Compound & Space group & System & Functional & Remark & Result & measured \\
\hline
cubic LiBr (110)/cubic Y2O3 (110) stack & - & - & r2SCAN+rVV10 with HSE06 band edges & - & Ev(LiBr) - Ev(Y2O3) 1.56 eV; Ec(LiBr) - Ec(Y2O3) 2.01 eV & - \\
C10H10N2O & P-1 & - & r2SCAN+rVV10 & - & formation energy from the elements -0.10 eV/atom & - \\
perovskite KNiF3 & Pm-3m & - & revTPSS & - & spin magnetic moment of Ni 1.61 μ_B & ordered moment 2.2 μB (cubic, for Ni, 4.2 K) \\
Ba6RhPt2 & Pnnm & - & r²SCAN & - & formation energy from the elements -0.54 eV/atom & - \\
ScNiCu & Cmcm & - & r²SCAN & - & spectral width of the hyperbolic regime 0.00 eV; ⟨ε2^inter⟩ (800–2500 nm) 34 & - \\
Ba2Ag4Zn3Al & P-4m2 & - & r²SCAN & - & shear modulus G 10.7 GPa; Young's modulus 30.0 GPa; Poisson's ratio (μ) 0.40; D_calc 6.61 g/cm^3; K 52.0 GPa; universal elastic anisotropy index 8.5 & - \\
Ti2Te3Se & Pm & - & r2SCAN+rVV10 & - & imaginary part of the dielectric constant due to interband transitions at 3 eV 12; imaginary part of the dielectric constant due to interband transitions at 5 eV 5.7 & - \\
YSc2N & R-3m & - & r²SCAN & - & normalized volume derivative of the magnetic moment, (V/M)(dM/dV) 0.17; K 76.4 GPa & - \\
VCuTe2 & P21/m & spins parallel & GGA-PBEsol & - & atomic volume 21.7 Å^3/atom & - \\
Na2YSbTe4 & P2/m & - & r2SCAN+rVV10 & - & mean atoms-in-molecules (AIM) basin volume for Na 10.2 Å³; mean atoms-in-molecules (AIM) basin volume for Y 16.5 Å³; mean atoms-in-molecules (AIM) basin volume for Sb 24.7 Å³; mean atoms-in-molecules (AIM) basin volume for Te 47.0 Å³ & - \\
Chevrel-phase MgMo3Se4 & P-1 & - & r²SCAN & - & energy above the convex hull 0.0 meV atom⁻¹; cohesive energy of the solid 4.38 eV/atom; D_calc 6.24 g/cm^3 & - \\
La2IrZn & Amm2 & - & r²SCAN & - & number of electrons in occupied 5d states per La atom 2.3; lanthanum 5d band centre (filled states only, Fermi level at zero) -1.96 eV; number of electrons in occupied 4f states per La atom 0.2; lanthanum 4f band centre (filled states only, Fermi level at zero) -1.66 eV; number of electrons in occupied 5d states per Ir atom 8.1; iridium 5d band centre (filled states only, Fermi level at zero) -2.32 eV & - \\
Li16Ta2ON8 & R-3 & - & r²SCAN & - & mean force-constant self-term for Li 82 N/m; mean force-constant self-term for Ta 698 N/m; mean force-constant self-term for O 137 N/m; mean force-constant self-term for N 225 N/m & - \\
Mn5O8 (100) & C2/m & - & r²SCAN & - & surface ionisation energy 4.36 eV & - \\
BaSbAsO6 & P-31m & - & AM05 & doubtful & direction-averaged hole mass mh (harmonic mean) 4.200 m0 & - \\
InGa7Sb8 & F-43m & - & r2SCAN+rVV10 & - & formation energy from the elements -0.20 eV/atom & - \\
Ca2SeH2 & I4/mmm & using the Sr2SeH2 cell parameters & PET-OMAD-S (machine-learned potential) & - & lowest optical phonon frequency at Γ (imaginary shown as negative) -68.08 cm-1 & - \\
Cs2Na(CO3)F & C2 & - & the RPA on formation and cohesion (on r2SCAN's orbitals) & - & RPA energy of formation ΔEf -2.11 eV/atom & - \\
Ca (211) & Im-3m & - & r²SCAN & - & work function Φ 2.81 eV & Ca (Fm-3m): work function 2.76 eV (mean of several measurements) \\
Ni5SnB & P4/mmm & - & r²SCAN & - & Ni 3d PDOS at EF (states/eV/Ni atom) 0.78; Sn 5s PDOS at EF (states/eV/Sn atom) 0.092; Sn 5p PDOS at EF (states/eV/Sn atom) 0.14; B 2p PDOS at EF (states/eV/B atom) 0.23 & - \\
melt-quenched amorphous As13Ge48Te39 & - & - & r2SCAN+rVV10 & a learned potential made the glass; this method failed its lab check; its conductivities tend to be low & Allen–Feldman (AF) thermal conductivity at T = 300 K 0.176 W/m·K; 300 K thermal diffusivity 0.128 mm²/s & - \\
MoZn3 & Cmmm & - & r²SCAN & - & molybdenum electric field gradient (Vzz) -3.18 ×10²¹ V/m²; asymmetry parameter of the electric field gradient at Mo 0.25; magnitude of the Mo quadrupole coupling constant 1.69 MHz; frequency of the uppermost Mo NQR line 0.501 MHz & - \\
NaYTe2 & R-3m & - & r2SCAN+rVV10 shifted to the HSE06 gap & - & calculated absorption onset relative to the band gap 1.13 eV; optical absorption edge at 10 μm⁻¹ (direct transitions only) 3.10 eV; optical absorption coefficient for vertical transitions at a wavelength of 589 nm 0.00 per μm; theoretical maximum power conversion efficiency of a 0.5 μm thick solar cell from direct absorption 2.7 % & - \\
Ca3Pt2Ge3 & Cmcm & - & r²SCAN & - & unscreened plasma frequency 3.50 eV; root mean square (RMS) electron velocity on the Fermi surface 4.70 ×10⁵ m/s; ρλ 20.7 ×10⁻¹⁶ Ω m²; minimum plasma frequency 2.45 eV; largest principal plasma frequency 4.88 eV; resistivity scaling figure of merit ρλ for the best axis 11.0 ×10⁻¹⁶ Ω m² & - \\
Zn2Pd3O8 & C2/m & - & r²SCAN & - & shear modulus G 30.3 GPa; Young's modulus 85.0 GPa; Poisson's ratio (μ) 0.40; D_calc 6.57 g/cm^3; K 142 GPa; universal elastic anisotropy index 40 & - \\
xenotime YPO4 & - & Y(i) & r2SCAN with HSE06 band edges & - & transition level ε(+3/+1) measured from the VBM 4.01 eV; transition level ε(+3/+1) measured down from the CBM 3.81 eV; transition level ε(+1/-1) measured from the VBM 5.28 eV; transition level ε(+1/-1) measured down from the CBM 2.54 eV; transition level ε(-1/-3) measured from the VBM 6.36 eV & - \\
Zr5C4N & R-3m & - & r²SCAN & - & ρa(300 K) 18 uOhm cm; resistivity parallel to c at 300 K 32 uOhm cm & - \\
La5Ni2As & I4/mcm & - & r²SCAN & - & D_calc 6.94 g/cm^3; E_compound − E_competing phases 75 meV atom⁻¹; cohesive energy of the solid 4.52 eV/atom; electronic density of states at the Fermi level N(EF) 0.99 per eV per atom & - \\
La5Si3 & I4/mcm & - & r²SCAN & - & D_calc 5.73 g/cm^3; cohesive energy of the solid 4.88 eV/atom & density 5.828 g/cm³ (X-ray) \\
Rh5In4Ga & P4/mmm & - & r²SCAN & - & number of electrons in occupied 4d states per Rh atom 8.5; rhodium 4d band centre (filled states only, Fermi level at zero) -2.53 eV; number of electrons in occupied 5s states per In atom 0.9; indium 5s band centre (filled states only, Fermi level at zero) -7.01 eV; number of electrons in occupied 5p states per In atom 2.0; indium 5p band centre (filled states only, Fermi level at zero) -4.24 eV & - \\
Co(SO4)F & P-1 & at 600 K & r2SCAN+U & - & lattice thermal conductivity κL 1.8 W/m·K; lattice thermal conductivity without isotope scattering 1.8 W/m·K; κ_lat (grain size 100 nm) 1.7 W/m·K; lattice thermal diffusivity 0.60 mm²/s; volumetric specific heat at constant volume 3.01 MJ/(m³ K); heat-capacity-weighted anharmonic phonon linewidth as a percentage of frequency 6.9 & - \\
Lu2Cu2O5 (001) & Pna21 & top layer half a plane of O, then Cu, from the bulk band edges & HSE & - & surface ionisation energy 6.98 eV & - \\